Formula; Symmetry; Functional; Result
Na3Sc3TeSe8; R-3m; r2SCAN+rVV10; "shortest Sc–Se distance 2.71 Å; shortest Te–Se distance 2.79 Å; shortest Na–Se distance 2.96 Å"
Ce4B4At5; C2/m; r2SCAN+rVV10; "minimum B–B interatomic distance 1.60 Å; shortest Ce–B distance 2.63 Å; shortest Ce–At distance 3.31 Å"
Tl2PbNpF8; I-4m2; r²SCAN; "shortest Np–F distance 2.29 Å; shortest Pb–F distance 2.60 Å; shortest Tl–F distance 2.75 Å"
ordered Hf0.5Ti1.5Fe; P4/mmm; r²SCAN; "shortest Ti–Fe distance 2.57 Å; shortest Hf–Ti distance 3.01 Å"
vanadium diphosphide (VP2); C2/m; r²SCAN; "minimum P–P interatomic distance 2.22 Å; shortest V–P distance 2.42 Å"
Zr6C4As; Cmcm; r²SCAN; "shortest Zr–C distance 2.24 Å; shortest Zr–As distance 2.68 Å"
Sc2HfRu3; P-3m1; r²SCAN; "shortest Hf–Ru distance 2.73 Å; shortest Sc–Ru distance 2.75 Å"
Cs2Be3S4; Ibam; r²SCAN; "shortest Be–S distance 2.15 Å; shortest Cs–S distance 3.48 Å"
Sc2Ir3Ge; R-3m; r²SCAN; "shortest Ir–Ge distance 2.49 Å; shortest Sc–Ir distance 2.87 Å"
Ca4Pt3Ag; R-3m; r²SCAN; "shortest Ca–Pt distance 2.95 Å; shortest Ca–Ag distance 3.07 Å"
HfCo4B; P6/mmm; r²SCAN; "shortest Co–B distance 2.02 Å; minimum Co–Co interatomic distance 2.38 Å; shortest Hf–B distance 2.78 Å; shortest Hf–Co distance 2.78 Å"
VW4Mo3; Immm; r²SCAN; "shortest V–Mo distance 2.71 Å; shortest V–W distance 2.71 Å; shortest W–Mo distance 2.71 Å"
TiTaSb; I4/mmm; r²SCAN; "shortest Ti–Sb distance 2.80 Å; minimum Ta–Ta interatomic distance 2.86 Å"
SrPd3P; P4mm; r²SCAN; "shortest Pd–P distance 2.29 Å; shortest Sr–Pd distance 3.19 Å"
Rb3Sc3UTe8; R-3m; r2SCAN+rVV10; "shortest Sc–Te distance 2.94 Å; shortest U–Te distance 3.07 Å; shortest Rb–Te distance 3.61 Å"
platinum ditelluride (PtTe2); Cmcm; r2SCAN+rVV10; shortest Pt–Te distance 2.65 Å
ScCo2C; P6222; r²SCAN; "shortest Co–C distance 1.86 Å; shortest Sc–C distance 2.63 Å"
K3BaCu7S6; C2/m; r²SCAN; "shortest Cu–S distance 2.16 Å; shortest K–S distance 3.09 Å; shortest Ba–S distance 3.20 Å"
EuRu2Ge2; I4/mmm; r²SCAN; "shortest Ru–Ge distance 2.43 Å; shortest Eu–Ru distance 3.31 Å"
CaGd2O4; Pnma; r²SCAN; "shortest Gd–O distance 2.19 Å; shortest Ca–O distance 2.42 Å"
SrMgGe; P-62m; r²SCAN; "shortest Mg–Ge distance 2.88 Å; shortest Sr–Ge distance 3.19 Å"
LaZnSn; P-6m2; r²SCAN; "shortest Zn–Sn distance 2.60 Å; shortest La–Zn distance 3.44 Å"
Li2LaGdF8; I-4; r²SCAN; "shortest Li–F distance 1.89 Å; shortest Gd–F distance 2.29 Å; shortest La–F distance 2.39 Å"
Ba3AsN; Pnma; r2SCAN+rVV10; "shortest Ba–N distance 2.75 Å; shortest Ba–As distance 3.30 Å"